First-principles data

We ran DFT (LDA) on trigonal TaSiC2 (space group #156) and found that its energy of formation is 0.11 eV per atom.